Formula & Symmetry & Method & Result \\
\hline
Ca2Pd2Sn3Ge & Cm & r²SCAN & volume of the conventional unit cell 356.3 Å³; number of formula units Z 2 \\
K$_2$BiRuO$_6$ & Fm-3m & r²SCAN & volume of the conventional unit cell (40 atoms) 585.6 Å³ \\
SnBi$_2$Se$_4$ & I-4m2 & PET-MAD-S 1.6 (machine-learned potential) & volume of the conventional unit cell (Z = 2) 410.2 Å³ \\
HgBeSe2 & P3121 & r²SCAN+rVV10 & volume of the conventional unit cell (12 atoms) 258.2 Å³; volume per atom 21.52 Å³ \\
Cd$_5$SSe$_4$ & Immm & PBEsol & volume of the conventional unit cell 436.9 Å³; number of formula units Z 2 \\
B$_4$N$_3$P & Cm & PET-MAD-S 1.6+D3(BJ) (machine-learned potential) & volume of the conventional unit cell 115.6 Å³; number of atoms in the cell 16 \\
hcp Cr & - & PBEsol & volume of the conventional unit cell 23.01 Å³; number of atoms in the cell 2; volume per atom 11.50 Å³ \\
K2Ag2SeTe & P4mm & PBE+D3 & volume of the conventional unit cell (6 atoms) 169.9 Å³ \\
Mn$_5$CoNi & R3m & r²SCAN & volume of the conventional unit cell (hexagonal axes) 217.5 Å³; number of formula units Z 3 \\
Sc$_4$PtNi$_2$Sn & R-3m & HSE06 & volume of the conventional unit cell (hexagonal axes, Z = 3) 431.3 Å³; volume per atom 17.97 Å³ \\
Al$_5$P$_2$As$_3$ & R3m & PBE & volume of the conventional unit cell (hexagonal axes) 672.9 Å³; number of atoms in the cell 30 \\
LuBi$_2$O$_4$I & P4/mmm & r²SCAN+rVV10 & volume of the conventional unit cell (Z = 1) 142.8 Å³ \\
Zn$_2$HgS$_3$ & P1 & HSE06 & volume of the conventional unit cell 237.8 Å³; number of atoms in the cell 12 \\
zinc blende InSb & - & r²SCAN+D4 & volume of the conventional unit cell 278.5 Å³; number of atoms in the cell 8 \\
HfTiVN$_3$ & Imm2 & TM & volume of the conventional unit cell (Z = 2) 120.1 Å³ \\
NiSi & P4/mmm & PET-OMat-S (machine-learned potential) & volume of the conventional unit cell (2 atoms) 22.48 Å³; volume per atom 11.24 Å³ \\